Simulation summary

NiAs-type IrSn (P63/mmc) by optB88-vdW => unit cell volume 80.56 Å³, number of atoms in the cell 4
rhombohedral Sc$_2$AsTe (#160) by DFT (PBEsol) => cell volume V (hexagonal axes, Z = 3) 265.6 Å³, volume per atom 22.14 Å³
rhombohedral La$_6$IrO$_{12}$ (#148) by r2SCAN+rVV10 => unit cell volume (hexagonal axes, 57 atoms) 904.0 Å³
Sc3MoN4 (P2/c) by r2SCAN+rVV10 => cell volume 173.3 Å³, number of formula units Z 2
Ca₃ErPd₄ (Im3̄m) by r2SCAN meta-GGA => unit cell volume 337.0 Å³, number of atoms in the cell 16
orthorhombic NbHf$_2$VO$_8$ (#21) by DFT (PBEsol) => unit cell volume (24 atoms) 309.9 Å³
Zn2P2S6 (C2/m) by PBE+D3 => cell volume V 387.8 Å³, number of formula units Z 2, volume per atom 19.39 Å³
monoclinic Lu$_2$NiZnO$_6$ (#12) by PET-OMat-S (machine-learned potential) => cell volume V 216.6 Å³, number of atoms in the cell 20
trigonal K$_2$Ga$_2$Sb$_2$O$_7$ (#164) by r2SCAN meta-GGA => unit cell volume 235.4 Å³, number of formula units Z 1
orthorhombic CaHfO$_3$ (#62) by r2SCAN meta-GGA => unit cell volume 253.8 Å³, number of formula units Z 4, volume per atom 12.69 Å³
Ti2Ga (P63/mmc) by r2SCAN meta-GGA => cell volume 96.84 Å³, number of atoms in the cell 6, volume per atom 16.14 Å³
tetragonal HfTaN (#129) by DFT (PBEsol) => conventional cell volume 83.05 Å³, number of formula units Z 2, volume per atom 13.84 Å³
orthorhombic Si$_4$C (#74) by PET-MAD-S 1.6 (machine-learned potential) => volume of the conventional unit cell 328.3 Å³, number of formula units Z 4
Rb2HgSnS4 (C2) by r2SCAN+rVV10 => volume of the conventional unit cell 462.7 Å³, number of atoms in the cell 16
rhombohedral ZrSn$_2$Se$_4$ (#166) by r2SCAN+rVV10 => unit cell volume (hexagonal axes, 21 atoms) 581.9 Å³, volume per atom 27.71 Å³
La4Ga2O (I4/mmm) by r2SCAN meta-GGA => volume of the conventional unit cell (Z = 2) 389.5 Å³
tetragonal Ag$_2$CdGeTe$_4$ (#82) by r2SCAN+rVV10 => volume of the conventional unit cell 506.7 Å³, number of atoms in the cell 16
BaAuSn (P63/mmc) by MACE-MPA-0 (machine-learned potential) => cell volume V (Z = 2) 196.8 Å³
rock-salt MgS (Fm-3m) by PBE+D3(BJ) => conventional cell volume (Z = 4) 140.4 Å³, volume per atom 17.56 Å³
hexagonal Sc$_3$ZnN (#176) by r2SCAN meta-GGA => conventional cell volume 173.6 Å³, number of atoms in the cell 10, volume per atom 17.36 Å³
hexagonal IrCu (#187) by MACE-MPA-0 (machine-learned potential) => unit cell volume (2 atoms) 26.72 Å³, volume per atom 13.36 Å³
tetragonal LaFe$_2$Sn$_2$ (#139) by DFT (PBEsol) => conventional cell volume 209.6 Å³, number of atoms in the cell 10, volume per atom 20.96 Å³
WPO5 (P4/nmm) by r2SCAN meta-GGA => conventional cell volume (Z = 2) 160.3 Å³
Zr4Se3S (C2) by HSE06 hybrid DFT => volume of the unit cell 307.5 Å³, number of formula units Z 2
tetragonal HfZrSiGeO$_8$ (#119) by SevenNet-l3i5 (machine-learned potential) => unit-cell volume 278.2 Å³, number of formula units Z 2
Hg4ZnSeTe4 (R3m) by DFT (PBEsol) => unit-cell volume (hexagonal axes) 960.3 Å³, number of atoms in the cell 30
MnAu5 (Cmmm) by r2SCAN meta-GGA => unit cell volume 206.5 Å³, number of formula units Z 2
monoclinic Co$_4$AsP$_3$Se$_4$ (#8) by PET-MAD-S 1.6 (machine-learned potential) => conventional cell volume (Z = 2) 366.1 Å³, volume per atom 15.25 Å³
rhombohedral Ir$_2$Si$_3$S$_3$ (#148) by r2SCAN meta-GGA => unit cell volume (hexagonal axes, Z = 12) 1636 Å³
monoclinic BiIrO$_4$ (#15) by r2SCAN meta-GGA => conventional cell volume 295.7 Å³, number of atoms in the cell 24
body-centered cubic Al by r2SCAN meta-GGA => cell volume V 32.42 Å³, number of atoms in the cell 2
orthorhombic Mg$_3$O$_2$Se (#44) by r2SCAN+rVV10 => unit cell volume (Z = 24) 2123 Å³, volume per atom 14.74 Å³